Calculations on orthorhombic intermetallic MgAgPdZn (No. 47) with WC yield a volume of the unit cell of 61.72 Å³ and a number of formula units Z of 1. With PET-OMat-S (machine-learned potential), we obtain for hexagonal Os$_2$B$_3$ (osmium boride) (No. 194) a volume of the unit cell (Z = 2) of 97.46 Å³ and a volume per atom of 9.746 Å³. Calculations on trigonal Y$_2$N (yttrium nitride) (No. 164) with MS-B86bl yield a volume of the unit cell (Z = 1) of 64.24 Å³ and a volume per atom of 21.41 Å³. With AM05, we obtain for cubic intermetallic LuPd$_3$ (No. 221) a volume of the unit cell of 64.88 Å³, a number of formula units Z of 1 and a volume per atom of 16.22 Å³.